{"compound": "MnFeGe", "space_group": "P63/mmc, #194", "method": "DFT-PBEsol", "remark": "other calculations of this phase find no net moment", "total spin moment [μB per formula unit]": 2.68}
{"compound": "La4NiZn", "space_group": "P21/m", "method": "DFT-r2SCAN", "total spin moment [μB per formula unit]": 0.35}
{"compound": "Cs2CrTiCl6", "space_group": "C2/m, #12", "method": "r2SCAN+U+rVV10", "remark": "the magnetic order is undecided", "total spin moment [μB per formula unit]": 0.00}
{"compound": "La2SnO2Cl", "space_group": "P4/nmm, #129", "method": "r2SCAN+rVV10", "total spin moment [μB per formula unit]": 0.00}
{"compound": "potassium trichloronickelate(II) (KNiCl3)", "space_group": "Pm-3m, #221", "method": "r2SCAN+U+rVV10", "total spin moment [μB per formula unit]": 0.00}
{"compound": "Y3Ni2Be3Si3", "space_group": "Imm2, #44", "method": "DFT-r2SCAN", "remark": "the magnetic order is undecided", "total spin moment [μB per formula unit]": 0.60}
{"compound": "Ac4AsTe3", "space_group": "Cmmm", "method": "r2SCAN+rVV10", "total spin moment [μB per formula unit]": 0.00}
{"compound": "TlCuBe2Te4", "space_group": "Pc", "method": "DFT-r2SCAN", "total spin moment [μB per formula unit]": 0.00}
{"compound": "Pt7Au2Cd3", "space_group": "P2/m", "method": "DFT-PBE", "total spin moment [μB per formula unit]": 0.00}
{"compound": "AlWO4", "space_group": "C2/m, #12", "method": "r2SCAN+U", "total spin moment [μB per formula unit]": 0.00}
{"compound": "Hf2NbTiO8", "space_group": "P-42m", "method": "DFT-PBE", "remark": "doubtful: the run may have ended in a false, metastable or unconverged electronic or spin state", "total spin moment [μB per formula unit]": 0.00}
{"compound": "GdRh2", "space_group": "Fd-3m, #227", "method": "r2SCAN+D4", "total spin moment [μB per formula unit]": 7.03}
{"compound": "KBaNpS4", "space_group": "I4mm, #107", "method": "r2SCAN+rVV10", "total spin moment [μB per formula unit]": 0.00}
{"compound": "Cd4Zn3Be13Te20", "space_group": "P-4m2, #115", "method": "r2SCAN+rVV10", "total spin moment [μB per formula unit]": 0.00}
{"compound": "BaScGa", "space_group": "P-62m, #189", "method": "DFT-PBEsol", "total spin moment [μB per formula unit]": 0.00}
{"compound": "tetragonal iron hemiboride", "space_group": "I4/mcm, #140", "method": "DFT (LDA)", "total spin moment [μB per formula unit]": 2.50}
{"compound": "TlSnSbSe3", "space_group": "P-1, #2", "method": "r2SCAN+rVV10", "total spin moment [μB per formula unit]": 0.00}
{"compound": "PbO", "space_group": "P4/nmm", "method": "DFT-PBE", "total spin moment [μB per formula unit]": 0.00}
{"compound": "CuNiAsO4", "space_group": "P-1, #2", "method": "r2SCAN+U", "total spin moment [μB per formula unit]": 0.00}
{"compound": "Sr15PbCo8Nb8O48", "space_group": "F-43m, #216", "method": "r2SCAN+U", "total spin moment [μB per formula unit]": 0.00}
{"compound": "Co5Cu2", "space_group": "R-3m", "method": "BEEF-vdW", "remark": "another spin order may be lower", "total spin moment [μB per formula unit]": 8.07}
{"compound": "Li12Mg17", "space_group": "I-43m, #217", "method": "DFT-r2SCAN", "total spin moment [μB per formula unit]": 0.00}
{"compound": "LaRhTe", "space_group": "P63/mmc", "method": "r2SCANh", "total spin moment [μB per formula unit]": 0.00}
{"compound": "Ba3Mn9Sb2As6", "space_group": "I4mm, #107", "method": "r2SCAN+rVV10", "total spin moment [μB per formula unit]": 5.02}
{"compound": "LaMgNi2Sn2", "space_group": "P-3m1, #164", "method": "DFT-r2SCAN", "total spin moment [μB per formula unit]": 0.00}
{"compound": "titanium(III) oxyfluoride (TiOF)", "space_group": "P4/mmm, #123", "method": "rev-vdW-DF2", "total spin moment [μB per formula unit]": 0.00}
{"compound": "CoRu2", "space_group": "P-3m1", "method": "DFT-r2SCAN", "remark": "the magnetic order is undecided", "total spin moment [μB per formula unit]": 0.00}
{"compound": "CuGe2N3", "space_group": "Cmc21", "method": "r2SCANh", "total spin moment [μB per formula unit]": 0.00}
{"compound": "HoRu2Sn2", "space_group": "I4/mmm, #139", "method": "DFT-PBEsol", "remark": "another spin order may be lower", "total spin moment [μB per formula unit]": 3.59}
{"compound": "YCuTeS", "space_group": "P21/c", "method": "r2SCAN+rVV10", "total spin moment [μB per formula unit]": 0.00}
{"compound": "Mn5FeCo4", "space_group": "P4/mmm, #123", "method": "PBEsol+SOC", "total spin moment [μB per formula unit]": 19.17}
{"compound": "Mn4FeGe3", "space_group": "P-6c2, #188", "method": "DFT-r2SCAN", "total spin moment [μB per formula unit]": 14.99}